Simulation summary

formula  space group  functional  result
UAu3Al4  P4/mmm, tetragonal  r2SCAN  density 10.05 g/cm³; energy above competing phases 0 meV/atom; cohesive energy 4.28 eV/atom
Li2GeI4  Pnma  r2SCAN  net magnetic moment 0.00 μB per atom